Computed values

formula	symmetry	method	result
Na4Ge2Se5	P-1	r²SCAN+rVV10	elastic stiffness C24 -0.9 GPa; elastic stiffness C25 2.2 GPa; elastic stiffness C26 -0.2 GPa; elastic stiffness C34 -0.2 GPa; elastic stiffness C35 -3.2 GPa; elastic stiffness C36 3.4 GPa
V₃W₃Mo	No. 2	r²SCAN	elastic stiffness C24 9.8 GPa; elastic stiffness C25 20.1 GPa; elastic stiffness C26 4.0 GPa; elastic stiffness C34 -9.4 GPa; elastic stiffness C35 6.3 GPa; elastic stiffness C36 -2.5 GPa
Cu3Au-type MgPt₃	-	r²SCAN	elastic stiffness C11 282 GPa; elastic stiffness C12 167 GPa; elastic stiffness C44 112 GPa
Ti6AlSb	Amm2	r²SCAN	elastic stiffness C44 32.4 GPa; elastic stiffness C55 58.3 GPa; elastic stiffness C66 60.0 GPa